compound  symmetry  system  theory  remark  result  expt.
GeSe(001) with a SrGeO3(11-1) overlayer, fit 2  -  -  r²SCAN+rVV10  -  work of separation 0.482 J/m²; shortest distance across 1.96 Å; interface dipole -0.233 eV  -
CsYCdBr6  P312, #149  -  DSH  -  calculated widest gap near the Fermi level 6.565 eV; calculated gap between filled and empty levels 6.565 eV  -
Ba2AuZrS5  Cmc21, #36  -  r²SCAN+rVV10  -  bulk modulus 50 GPa  -
Sc3FeAg  P21/m, #11  -  DFT (r2SCAN)  -  nearest neighbours (Fe–Fe) 2.30 Å; nearest neighbours (Sc–Fe) 2.71 Å; nearest neighbours (Sc–Ag) 2.81 Å  -
I4/mmm Ca4P2O(001) on P63mc BeO(10-10), fit 2  -  -  r²SCAN+rVV10  -  work of separation 1.40 J/m²; shortest distance across 2.23 Å; interface dipole -0.877 eV  -
CdZn2O3  Cmc21, #36  -  r²SCAN, without spin-orbit coupling, over all directions  -  mean electron mass 0.16 m_e  -
Hf3Fe8Al  R3m  -  DFT (r2SCAN)  -  magnetisation 1.04 T; spin polarisation at Fermi level 13 %  -
Ba3(AsO4)2  R-3m  -  DFT (r2SCAN)  -  energy of formation -2.52 eV/atom  formation enthalpy = -3421.7 kJ/mol (298.15 K)
Ca2Ti3O8  C2/m  -  DFT (r2SCAN)  without LO-TO splitting  top optical phonon 698 cm-1  -
TlGd(CO3)2  C2/c, #15  -  DFT (r2SCAN)  -  sizes of spin moments (with spin-orbit coupling, Gd) 6.85 μB  -
non-crystalline indium silicon oxide (Si/(In+Si) = 0.09)  -  -  r²SCAN+rVV10  a learned potential made the glass; this method failed its lab check; its conductivities tend to be low  Allen-Feldman thermal conductivity (100 K) 0.432 W/(m K); Allen-Feldman thermal conductivity (150 K) 0.561 W/(m K); Allen-Feldman thermal conductivity (200 K) 0.648 W/(m K); Allen-Feldman thermal conductivity (250 K) 0.707 W/(m K); Allen-Feldman thermal conductivity (400 K) 0.795 W/(m K); Allen-Feldman thermal conductivity (500 K) 0.821 W/(m K)  -
CsCl-type LiHg  -  -  DFT (r2SCAN)  -  calculated band gap 0.00 eV  -
RbLaCuO3  C2/m, #12  -  r²SCAN shifted to the HSE06 gap  -  calculated onset above band gap 0.10 eV; onset of direct absorption at 10 per μm 3.39 eV; direct absorption at 589 nm 0.00 per μm; efficiency of an ideal solar cell 0.5 μm thick by direct absorption 1.7 %  -
ordered Sn0.4Si0.1Ge0.5  Cm, #8  -  DFT (r2SCAN)  -  density 5.313 g/cm³; mean distance to the nearest neighbour 2.527 Å; lattice constant a 21.96 Å; lattice constant b 4.246 Å; lattice constant c 6.029 Å; β of the conventional cell 105.7 °  -
C12H14N4O6Zn  P-1  -  hybrid DFT (HSE06)  -  calculated band gap 3.98 eV  -
Li2CdSiO4  Pmn21, #31  -  DFT (r2SCAN)  -  mean Bader charge (Li) 0.90 e; mean Bader charge (Cd) 1.28 e; mean Bader charge (Si) 3.30 e; mean Bader charge (O) -1.59 e  -
(110) thortveitite-type In2Si2O7 surface  -  terminated by 2 O over In, from the bulk band edges  hybrid DFT (HSE06)  -  surface ionization energy 8.60 eV  -
NiInTaSe3  P21/m, #11  -  DFT (r2SCAN)  -  plasma frequency 0.70 eV; rms Fermi velocity 2.14 ×10⁵ m/s; resistivity times mean free path 236 ×10⁻¹⁶ Ω m²; lowest plasma frequency 0.36 eV; highest plasma frequency 1.06 eV; resistivity times mean free path along best axis 108 ×10⁻¹⁶ Ω m²  -
Hf2Mn3Ni  R-3m  -  DFT (r2SCAN)  -  volume 15.5 Å³/atom  -
In2AlNAs2  Imm2, #44  -  DFT (PBEsol)  -  transverse speed of sound in a polycrystal 2.304 km/s; elastic Debye temperature 278.8 K  -
SrTiO3  P21/m  at 600 K  DFT (r2SCAN)  -  lattice thermal conductivity (a) 2.3 W/(m K); lattice thermal conductivity (b) 4.0 W/(m K); lattice thermal conductivity (c) 1.9 W/(m K)  -
diaboleite (H4Pb2CuO4Cl2)  -  -  evGW@r²SCAN  -  median energy of the optical transitions 12.91 eV  -
AcOsAl4Si2  P4/mmm  -  DFT (r2SCAN)  -  electrons per atom (filled shells, Al 3p) 1.9; band centre from the Fermi level (filled shells, Al 3p) -4.08 eV; electrons per atom (filled shells, Si 3p) 2.9; band centre from the Fermi level (filled shells, Si 3p) -3.61 eV  -
ScTaO4  Pnc2, #30  p-type transport  r²SCAN + SOC  -  Seebeck coefficient at 900 K (doping 1e+18 per cm³) 878 μV/K; Seebeck coefficient at 900 K (doping 1e+19 per cm³) 680 μV/K; Seebeck coefficient at 900 K (doping 1e+20 per cm³) 482 μV/K; Seebeck coefficient at 900 K (doping 1e+21 per cm³) 284 μV/K  -